Calculated properties

According to r²SCAN, RuInO4 [P2/c] has an abs(CQ) for Ru of 18.8 MHz and a highest-frequency Ru NQR line of 5.62 MHz.

According to r²SCAN+rVV10, CsCeZnS3 [Cmcm] has an abs(CQ) for Zn of 15.5 MHz and a highest-frequency Zn NQR line of 4.66 MHz.

At the r²SCAN level, MnMoV2B4 [Pmm2] shows an abs(CQ) for Mn of 19.4 MHz and a highest-frequency Mn NQR line of 5.42 MHz.

At the r²SCAN level, FeMoTa [P4/nmm] shows an abs(CQ) for Mo of 0.317 MHz, a highest-frequency Mo NQR line of 0.095 MHz, an EFG tensor eigenvalue Vzz for Fe of -2.26 ×10²¹ V/m² and an asymmetry parameter of the electric field gradient at Fe of 0.00.

According to r²SCAN+U, AlNiZnO4 [C2/c] has an abs(CQ) for Ni of 23.7 MHz, a highest-frequency Ni NQR line of 11.9 MHz, an EFG tensor eigenvalue Vzz for Al of -1.36 ×10²¹ V/m², an asymmetry parameter of the electric field gradient at Al of 0.64, an abs(CQ) for Al of 4.81 MHz and a highest-frequency Al NQR line of 1.35 MHz.

At the r²SCAN+rVV10 level, CsRbMgBr4 [P21/m] shows an abs(CQ) for Rb of 10.1 MHz, a highest-frequency Rb NQR line of 5.29 MHz, an EFG tensor eigenvalue Vzz for Mg of -0.37 ×10²¹ V/m², an asymmetry parameter of the electric field gradient at Mg of 0.98, an abs(CQ) for Mg of 1.79 MHz and a highest-frequency Mg NQR line of 0.476 MHz.

At the r²SCAN level, Zn11MgSc [C2/m] shows an abs(CQ) for Mg of 3.77 MHz and a highest-frequency Mg NQR line of 1.06 MHz.

According to r²SCAN, PtRhNbTa [Pmmm] has an abs(CQ) for Nb of 6.04 MHz, a highest-frequency Nb NQR line of 0.975 MHz and an EFG tensor eigenvalue Vzz for Rh of -1.26 ×10²¹ V/m².

According to r²SCAN, AgRb2CsF4 [Cmcm] has an abs(CQ) for Rb of 5.87 MHz, a highest-frequency Rb NQR line of 3.03 MHz, an EFG tensor eigenvalue Vzz for Ag of 1.80 ×10²¹ V/m² and an asymmetry parameter of the electric field gradient at Ag of 0.96.

According to r²SCAN, RuHf2Si2 [Immm] has an abs(CQ) for Ru of 35.4 MHz, a highest-frequency Ru NQR line of 10.0 MHz, an EFG tensor eigenvalue Vzz for Si of 2.56 ×10²¹ V/m² and an asymmetry parameter of the electric field gradient at Si of 0.99.

According to r²SCAN, Ga2Cu2Y2La [R-3m] has an abs(CQ) for Ga of 19.9 MHz and a highest-frequency Ga NQR line of 9.94 MHz.

According to r²SCAN+rVV10, C10H11CoNO8 [P21] has an abs(CQ) for Co of 100 MHz and a highest-frequency Co NQR line of 20.4 MHz.

According to r²SCAN+rVV10, HgGaSbTe [R3m] has an abs(CQ) for Sb of 6.09 MHz, a highest-frequency Sb NQR line of 1.83 MHz, an EFG tensor eigenvalue Vzz for Te of 17.5 ×10²¹ V/m² and an asymmetry parameter of the electric field gradient at Te of 0.00.

At the r²SCAN+rVV10 level, C16H24N2NiO10S2 [P-1] shows an abs(CQ) for Ni of 6.50 MHz, a highest-frequency Ni NQR line of 3.27 MHz, an EFG tensor eigenvalue Vzz for S of -22.0 ×10²¹ V/m², an asymmetry parameter of the electric field gradient at S of 0.83, an abs(CQ) for S of 36.9 MHz and a highest-frequency S NQR line of 20.4 MHz.

At the r²SCAN+rVV10 level, HfGaTlBr6 [P-31c] shows an abs(CQ) for Br of 98.8 MHz and a highest-frequency Br NQR line of 55.1 MHz.

According to r²SCAN, LiRbTeO4 [I-4] has an abs(CQ) for Li of 0.095 MHz, a highest-frequency Li NQR line of 0.048 MHz, an EFG tensor eigenvalue Vzz for Te of -0.187 ×10²¹ V/m², an asymmetry parameter of the electric field gradient at Te of 0.00, an EFG tensor eigenvalue Vzz for O of 14.7 ×10²¹ V/m² and an asymmetry parameter of the electric field gradient at O of 0.03.

At the r²SCAN level, BeNaN [Cmce] shows an abs(CQ) for Be of 1.60 MHz, a highest-frequency Be NQR line of 0.804 MHz, an EFG tensor eigenvalue Vzz for N of 3.97 ×10²¹ V/m², an asymmetry parameter of the electric field gradient at N of 0.28, an abs(CQ) for N of 1.96 MHz and a highest-frequency N NQR line of 1.61 MHz.

At the r²SCAN+rVV10 level, InMgKAs2 [C2/m] shows an abs(CQ) for Mg of 4.11 MHz, a highest-frequency Mg NQR line of 1.16 MHz, an EFG tensor eigenvalue Vzz for In of 11.8 ×10²¹ V/m², an asymmetry parameter of the electric field gradient at In of 0.48, an abs(CQ) for In of 219 MHz and a highest-frequency In NQR line of 35.9 MHz.

According to r²SCAN, Mn2LaC3 [Cmcm] has an abs(CQ) for Mn of 66.8 MHz and a highest-frequency Mn NQR line of 20.0 MHz.

At the r²SCAN level, MgPdAl2 [Cmcm] shows an abs(CQ) for Pd of 69.7 MHz, a highest-frequency Pd NQR line of 20.9 MHz, an EFG tensor eigenvalue Vzz for Al of 1.17 ×10²¹ V/m², an asymmetry parameter of the electric field gradient at Al of 0.46, an abs(CQ) for Al of 4.13 MHz and a highest-frequency Al NQR line of 1.19 MHz.

At the r²SCAN level, Sn3PdRu2Mg3 [P-62m] shows an abs(CQ) for Ru of 71.5 MHz, a highest-frequency Ru NQR line of 21.4 MHz, an EFG tensor eigenvalue Vzz for Pd of 8.64 ×10²¹ V/m², an asymmetry parameter of the electric field gradient at Pd of 0.00, an abs(CQ) for Pd of 138 MHz and a highest-frequency Pd NQR line of 41.3 MHz.

At the r²SCAN+rVV10 level, Zn2HgRb2Se4 [C2/m] shows an abs(CQ) for Zn of 7.73 MHz and a highest-frequency Zn NQR line of 2.07 MHz.

According to r²SCAN+rVV10, Bi2Ca2Sr [P-3m1] has an abs(CQ) for Ca of 0.659 MHz, a highest-frequency Ca NQR line of 0.141 MHz, an EFG tensor eigenvalue Vzz for Bi of 6.50 ×10²¹ V/m², an asymmetry parameter of the electric field gradient at Bi of 0.00, an abs(CQ) for Bi of 66.3 MHz and a highest-frequency Bi NQR line of 11.1 MHz.

According to r²SCAN, Cs2NaRh3F12 [R-3m] has an abs(CQ) for Na of 0.540 MHz, a highest-frequency Na NQR line of 0.270 MHz, an EFG tensor eigenvalue Vzz for Rh of -11.9 ×10²¹ V/m² and an asymmetry parameter of the electric field gradient at Rh of 0.03.